Computed values

Crystal  Symmetry  System  Theory  Remark  Result
tetragonal Ba2FInO3  P4/nmm  holes  r2SCAN + SOC  -  peak thermoelectric power factor per relaxation time at 300 K 8.2 ×10¹⁰ W/(m K² s); peak thermoelectric power factor per relaxation time at 600 K 15 ×10¹⁰ W/(m K² s); peak thermoelectric power factor per relaxation time at 900 K 22 ×10¹⁰ W/(m K² s)
6-MnP4  -  conduction-band electrons  r2SCAN + SOC  The undoped crystal's own electrons and holes change the coefficient by 10 μV/K or more up to 10¹⁸ per cm³ at 600 K and up to 10²⁰ at 900 K, and the second set's often at heavier doping and lower temperature too. Those values, of which some even have their sign reversed, hang on the gap, and on giving electrons and holes the same relaxation time. r2SCAN usually makes a gap too narrow  peak thermoelectric power factor per relaxation time at 300 K 8.8 ×10¹⁰ W/(m K² s)
triclinic Bi7O18Ta3  P1  conduction-band electrons  r2SCAN + SOC  -  peak thermoelectric power factor per relaxation time at 300 K 3.9 ×10¹⁰ W/(m K² s); peak thermoelectric power factor per relaxation time at 600 K 5.7 ×10¹⁰ W/(m K² s); peak thermoelectric power factor per relaxation time at 900 K 5.8 ×10¹⁰ W/(m K² s)
Zn5Se4S  R3m  holes  HSE06 + SOC  -  maximum S²σ/τ at 300 K for abs(S) ≥ 100 μV/K 3.1 ×10¹⁰ W/(m K² s); maximum S²σ/τ at 600 K for abs(S) ≥ 100 μV/K 13 ×10¹⁰ W/(m K² s)
monoclinic KPSe5Ti  C2/m  holes  HSE06 + SOC  -  peak thermoelectric power factor per relaxation time at 300 K 9.7 ×10¹⁰ W/(m K² s); peak thermoelectric power factor per relaxation time at 600 K 17 ×10¹⁰ W/(m K² s); peak thermoelectric power factor per relaxation time at 900 K 21 ×10¹⁰ W/(m K² s)
Cu2GaAlSe2S2  C2  holes  r2SCAN + SOC  -  peak thermoelectric power factor per relaxation time at 300 K 15 ×10¹⁰ W/(m K² s); peak thermoelectric power factor per relaxation time at 600 K 43 ×10¹⁰ W/(m K² s); peak thermoelectric power factor per relaxation time at 900 K 59 ×10¹⁰ W/(m K² s)
monoclinic BaP2  P2_1/c  conduction-band electrons  HSE06 + SOC  -  maximum S²σ/τ at 300 K for abs(S) ≥ 100 μV/K 3.4 ×10¹⁰ W/(m K² s); maximum S²σ/τ at 600 K for abs(S) ≥ 100 μV/K 9.5 ×10¹⁰ W/(m K² s); maximum S²σ/τ at 900 K for abs(S) ≥ 100 μV/K 22 ×10¹⁰ W/(m K² s)
GaH2(BH4)  C2/c  electrons  r2SCAN + SOC  -  peak thermoelectric power factor per relaxation time at 300 K 9.6 ×10¹⁰ W/(m K² s); peak thermoelectric power factor per relaxation time at 600 K 23 ×10¹⁰ W/(m K² s); peak thermoelectric power factor per relaxation time at 900 K 29 ×10¹⁰ W/(m K² s)
orthorhombic AsAuNa2  Cmcm  conduction-band electrons  r2SCAN + SOC  The undoped crystal's own electrons and holes change the coefficient by 10 μV/K or more up to 10¹⁸ per cm³ at 600 K and up to 10¹⁹ at 900 K, and the second set's often at heavier doping and lower temperature too. Those values hang on the gap, and on giving electrons and holes the same relaxation time. r2SCAN usually makes a gap too narrow. HSE06 gives these bands a gap of 0.69 eV  peak thermoelectric power factor per relaxation time at 300 K 6.7 ×10¹⁰ W/(m K² s); peak thermoelectric power factor per relaxation time at 600 K 20 ×10¹⁰ W/(m K² s); peak thermoelectric power factor per relaxation time at 900 K 38 ×10¹⁰ W/(m K² s)
monoclinic Au2HfTe3  C2/m  conduction-band electrons  r2SCAN + SOC  The undoped crystal's own electrons and holes change the coefficient by 10 μV/K or more up to 10¹⁹ per cm³ at 600 K and up to 10²⁰ at 900 K, and the second set's often at heavier doping and lower temperature too. Those values hang on the gap, and on giving electrons and holes the same relaxation time. r2SCAN usually makes a gap too narrow. HSE06 gives these bands a gap of 0.71 eV  peak thermoelectric power factor per relaxation time at 300 K 21 ×10¹⁰ W/(m K² s); peak thermoelectric power factor per relaxation time at 600 K 43 ×10¹⁰ W/(m K² s); peak thermoelectric power factor per relaxation time at 900 K 54 ×10¹⁰ W/(m K² s)
Ba3Ga2N4  Pnna  holes  r2SCAN + SOC  -  peak thermoelectric power factor per relaxation time at 300 K 8.8 ×10¹⁰ W/(m K² s); peak thermoelectric power factor per relaxation time at 600 K 12 ×10¹⁰ W/(m K² s); peak thermoelectric power factor per relaxation time at 900 K 13 ×10¹⁰ W/(m K² s)
pectolite (Ca2HNaO9Si3)  -  holes  HSE06 + SOC  The holes are so heavy that they may hop rather than move in bands, which the calculation assumes  peak thermoelectric power factor per relaxation time at 300 K 2.9 ×10¹⁰ W/(m K² s); peak thermoelectric power factor per relaxation time at 600 K 3.5 ×10¹⁰ W/(m K² s); peak thermoelectric power factor per relaxation time at 900 K 3.8 ×10¹⁰ W/(m K² s)
monoclinic S2Te  C2  holes  HSE06 + SOC  -  peak thermoelectric power factor per relaxation time at 300 K 15 ×10¹⁰ W/(m K² s); peak thermoelectric power factor per relaxation time at 600 K 36 ×10¹⁰ W/(m K² s); peak thermoelectric power factor per relaxation time at 900 K 59 ×10¹⁰ W/(m K² s)
trigonal CuLuS2  P3m1  holes  r2SCAN + SOC  -  peak thermoelectric power factor per relaxation time at 300 K 12 ×10¹⁰ W/(m K² s); peak thermoelectric power factor per relaxation time at 600 K 36 ×10¹⁰ W/(m K² s); peak thermoelectric power factor per relaxation time at 900 K 64 ×10¹⁰ W/(m K² s)
orthorhombic ClCsO4  Pnma  holes  r2SCAN + SOC  The holes are so heavy that they may hop rather than move in bands, which the calculation assumes  peak thermoelectric power factor per relaxation time at 300 K 3.8 ×10¹⁰ W/(m K² s); peak thermoelectric power factor per relaxation time at 600 K 3.5 ×10¹⁰ W/(m K² s); peak thermoelectric power factor per relaxation time at 900 K 2.9 ×10¹⁰ W/(m K² s)
wurtz-stannite Ag2CdS4Si  -  holes  HSE06 + SOC  -  peak thermoelectric power factor per relaxation time at 300 K 6.5 ×10¹⁰ W/(m K² s); peak thermoelectric power factor per relaxation time at 600 K 18 ×10¹⁰ W/(m K² s); peak thermoelectric power factor per relaxation time at 900 K 27 ×10¹⁰ W/(m K² s)
monoclinic O5V2  C2/m  conduction-band electrons  HSE06 + SOC  -  peak thermoelectric power factor per relaxation time at 300 K 9.4 ×10¹⁰ W/(m K² s); peak thermoelectric power factor per relaxation time at 600 K 18 ×10¹⁰ W/(m K² s); peak thermoelectric power factor per relaxation time at 900 K 20 ×10¹⁰ W/(m K² s)
Ga2TeS2  I41md  holes  r2SCAN + SOC  -  peak thermoelectric power factor per relaxation time at 300 K 15 ×10¹⁰ W/(m K² s); peak thermoelectric power factor per relaxation time at 600 K 20 ×10¹⁰ W/(m K² s); peak thermoelectric power factor per relaxation time at 900 K 23 ×10¹⁰ W/(m K² s)
tetragonal As4CdMgSi2  I-4  holes  HSE06 + SOC  -  maximum S²σ/τ at 300 K for abs(S) ≥ 100 μV/K 11 ×10¹⁰ W/(m K² s)
SrTa2O6  Pnma  electrons  r2SCAN + SOC  -  peak thermoelectric power factor per relaxation time at 300 K 7.3 ×10¹⁰ W/(m K² s); peak thermoelectric power factor per relaxation time at 600 K 23 ×10¹⁰ W/(m K² s); peak thermoelectric power factor per relaxation time at 900 K 39 ×10¹⁰ W/(m K² s)
hexagonal HSeY  P-6m2  conduction-band electrons  HSE06 + SOC  -  peak thermoelectric power factor per relaxation time at 300 K 4.3 ×10¹⁰ W/(m K² s); peak thermoelectric power factor per relaxation time at 600 K 24 ×10¹⁰ W/(m K² s); peak thermoelectric power factor per relaxation time at 900 K 65 ×10¹⁰ W/(m K² s)
hexagonal GaTe  P63/mmc  holes  r2SCAN + SOC  The undoped crystal's own electrons and holes change the coefficient by 10 μV/K or more up to 10¹⁸ per cm³ at 600 K and up to 10¹⁹ at 900 K, and the second set's often at heavier doping and lower temperature too. Those values hang on the gap, and on giving electrons and holes the same relaxation time. r2SCAN usually makes a gap too narrow. HSE06 gives these bands a gap of 0.78 eV  peak thermoelectric power factor per relaxation time at 300 K 3.1 ×10¹⁰ W/(m K² s); peak thermoelectric power factor per relaxation time at 600 K 8.2 ×10¹⁰ W/(m K² s)
monoclinic GeO5PtSr  C2/c  holes  r2SCAN + SOC  The undoped crystal's own electrons and holes change the coefficient by 10 μV/K or more up to 10¹⁹ per cm³ at 600 K and up to 10²⁰ at 900 K, and the second set's often at heavier doping and lower temperature too. Those values, of which some even have their sign reversed, hang on the gap, and on giving electrons and holes the same relaxation time. r2SCAN usually makes a gap too narrow. HSE06 gives these bands a gap of 1.90 eV  peak thermoelectric power factor per relaxation time at 300 K 26 ×10¹⁰ W/(m K² s); peak thermoelectric power factor per relaxation time at 600 K 39 ×10¹⁰ W/(m K² s); peak thermoelectric power factor per relaxation time at 900 K 47 ×10¹⁰ W/(m K² s)
orthorhombic AlInO4Zn  Cmcm  holes  r2SCAN + SOC  -  peak thermoelectric power factor per relaxation time at 300 K 10 ×10¹⁰ W/(m K² s); peak thermoelectric power factor per relaxation time at 600 K 29 ×10¹⁰ W/(m K² s); peak thermoelectric power factor per relaxation time at 900 K 45 ×10¹⁰ W/(m K² s)